Crystal; Space group; Functional; Remark; Total spin moment [μB/formula unit]
tetragonal Be2NaAs2; I4/mmm; r²SCAN+rVV10; -; 0.00
Ti4CoAl7; Pmmm; r2SCAN meta-GGA; not the ground state; 1.97
monoclinic potassium hexahydridoaluminate; P2_1/c; HSEsol; -; 0.00
NiAs-type CrSe; P63/mmc; r2SCAN meta-GGA; -; 4.0
tetragonal Cu8Sr3BaO16; P-4; r2SCAN meta-GGA; -; 0.00
tetragonal Bi2Mn2CaBa2O2; I4/mmm; r2SCAN meta-GGA; -; 0.00
CaYTe2; Fd-3m; r2SCAN meta-GGA; -; 0.00
rhombohedral Sn2PbAs2; R-3m; vdW-DF3-opt2; -; 0.00
tetragonal Co2Mg3; P4/mbm; r2SCAN meta-GGA; -; 3.01
SnS2; P63/mmc; r²SCAN+rVV10; -; 0.00
tetragonal uranium trioxide; I4/mcm; r2SCAN meta-GGA; -; 0.00
Ag6Re2O8TeS; P21; r2SCAN meta-GGA; -; 0.00
RbMnSb; P4/nmm; DD-RSH-CAM; -; 0.00
orthorhombic MnSrSiO5; Pnma; r²SCAN+U; the magnetic order is undecided; 3.00
Mn2CrCl6; Pnnm; r²SCAN+U+rVV10; -; 0.00
A15 vanadium-gallium; -; DFT (PBEsol); -; 0.25
CeZrPd2Sb2; P-3m1; DFT (PBEsol); not the ground state; 0.56
Fe2CoNi; P4/mmm; DFT-LDA; -; 7.44
hexagonal Co3Zr3GeSi2; P-62m; WC; "doubtful; other calculations of this phase find no net moment"; 0.82
Cs3MgICl4; I4/mcm; r²SCAN+rVV10; -; 0.00
scheelite-type BaWO4; I41/a; r2SCAN meta-GGA; -; 0.00
rhombohedral NbNi3Na2O8; R-3m; r2SCAN meta-GGA; another spin order may be lower; 3.00
PbS; P63/mmc; r²SCAN+rVV10; -; 0.00
triclinic C18H32Cl2CoN12O4; P-1; r²SCAN+rVV10; -; 3.00